Computed values

According to DFT-r2SCAN, orthorhombic Pd₅Cd [Cmmm] has a CIE L* of 85, an a* of 0.00, a CIELAB yellow-blue coordinate b* of 5 and a C*ab of 5.
According to DFT-r2SCAN, orthorhombic TiSnS₄ [P222₁] has a lowest ω_opt(Γ) (< 0 if imaginary) of 50.47 1/cm, an isotropic average of the lattice thermal conductivity tensor at 300 K of 1.547 W m-1 K-1 and an average κL at 300 K (isotopically pure) of 1.557 W m-1 K-1.
At the r2SCAN+rVV10 level, K3Nd2YSe6 [C2/m] shows a nearest-neighbour bond length d(Y–Se) of 2.89 angstrom, a nearest-neighbour bond length d(Nd–Se) of 2.96 angstrom and a nearest-neighbour bond length d(K–Se) of 3.27 angstrom.
At the r2SCAN+rVV10 level, Lu₂Si₂O₇(110)/CuBS₂(101) shows a W_sep of 0.919 J m⁻², a shortest distance across the interface of 1.96 angstrom and an interface dipole barrier of -0.575 eV.
According to r2SCAN+rVV10, La6Bi3AsTe2 [C2/m] has a Te-5s N(EF) per eV per Te atom of 0.003 and a Te-5p N(EF) per eV per Te atom of 0.056.
At the DFT-PBEsol level, substitutional Ag on the Zr site in cubic zirconium carbide (sublattice concentration 1/16) shows a substitution energy of 7.02 eV.
According to DFT-PBEsol, tetragonal TiRu₄Al₃ [P4/mmm] has an enthalpy of formation of -0.70 eV per atom.
At the TASK level, cubic Au₃VSe₄ [P4̄3m] ((110) plane strained biaxially by +1.5%, remaining dimensions unchanged) shows a computed smallest direct gap of 0.832 eV.
At the DFT-r2SCAN level, monoclinic Ba₃Zn₄Ga₂ [C2/m] shows a bulk modulus of 34 GPa.
At the r2SCAN+U level, triclinic Zn₂FeWO₆ [P1] shows a Fe-site Vzz of 17.0 ×10²¹ V/m², a quadrupole asymmetry parameter for iron of 0.07, a W-site Vzz of 8.16 ×10²¹ V/m² and a quadrupole asymmetry parameter for tungsten of 0.47.
According to DFT-r2SCAN, hexagonal La₅In [P6̄2m] has a number of electrons in occupied 5p states per In atom of 2.0 and a band center ε_5p − EF of occupied In states of -1.48 eV.
According to DFT-HSE06, the Ca self-interstitial in orthorhombic CaCo₂O₄ [Pnma] (remark: further charges may be stable) has a (+2/+1) level relative to the valence band maximum of 1.13 eV and a (+2/+1) level's depth below the conduction band minimum of 2.42 eV.